Calculated properties

1. WK2O4 in C2/m: rev-vdW-DF2 volume of the unit cell (28 atoms) 511.8 Å³
2. CdPb2S2Se in P-3m1: OFR2 volume of the unit cell 147.3 Å³, number of formula units Z 1, volume per atom 24.55 Å³
3. W4RuMg3O16 in P-1: r²SCAN+U volume of the unit cell 525.6 Å³, number of atoms in the cell 48
4. Al11Zn18 in Cm: r2SCAN volume of the unit cell (Z = 2) 917.0 Å³
5. C7Si9 in R3m: PET-OMAD-S (machine-learned potential) volume of the unit cell (hexagonal axes, Z = 3) 536.0 Å³
6. CdMg4Se4Te in Imm2: r2SCAN volume of the unit cell (20 atoms) 561.3 Å³
7. SnSi in R-3m: PBE volume of the unit cell (hexagonal axes) 333.5 Å³, number of formula units Z 6, volume per atom 27.79 Å³
8. ordered In0.5Al0.5P in P-4m2: GFN1-xTB (tight binding) volume of the unit cell (4 atoms) 95.00 Å³
9. W3Nb3PtAg in Pmmm: LDA volume of the unit cell 129.0 Å³, number of formula units Z 1
10. NpAc2Tl2S6 in C2/m: r²SCAN+rVV10 volume of the unit cell (Z = 2) 693.9 Å³
11. HfSiC2 in P3m1: SevenNet-0 (machine-learned potential) volume of the unit cell 51.61 Å³, number of atoms in the cell 4, volume per atom 12.90 Å³
12. NaThCuS3 in Cmcm: r2SCAN volume of the unit cell 544.9 Å³, number of atoms in the cell 24, volume per atom 22.70 Å³
13. TlAgBi2SnSe2S3 in R3m: r²SCAN+rVV10 volume of the unit cell (hexagonal axes) 760.5 Å³, number of atoms in the cell 30, volume per atom 25.35 Å³
14. PN2F5 in P1: HSE06+D3(BJ) volume of the unit cell (Z = 1) 137.7 Å³
15. Zn5Zr in Cmmm: PBEsol volume of the unit cell 183.9 Å³, number of formula units Z 2, volume per atom 15.33 Å³
16. ordered BaSn0.5Ge0.5O3 in Fm-3m: r2SCAN volume of the unit cell 518.4 Å³, number of atoms in the cell 40
17. tetragonal ScKRb2F6: r2SCAN volume of the unit cell 363.0 Å³, number of formula units Z 2
18. In3CuSr in I4mm: PBEsol volume of the unit cell (Z = 2) 241.9 Å³
19. TiGeO4 in F-43m: MACE-MPA-0+D3(BJ) (machine-learned potential) volume of the unit cell (24 atoms) 550.6 Å³
20. W in Im-3m: WC volume of the unit cell 31.56 Å³, number of atoms in the cell 2
21. TmAu3 in Pmmn: RPBE volume of the unit cell (Z = 2) 162.4 Å³
22. NaO2Br in C2/c: PBEsol volume of the unit cell 247.4 Å³, number of atoms in the cell 16, volume per atom 15.46 Å³
23. Ti5Nb in P2/m: PBEsol (remark: doubtful: it relaxed to a cell whose proportions differ from the given one's by over 8%) volume of the unit cell 101.0 Å³, number of formula units Z 1
24. LaB2O4Br in P-1: PBEsol volume of the unit cell (16 atoms) 221.7 Å³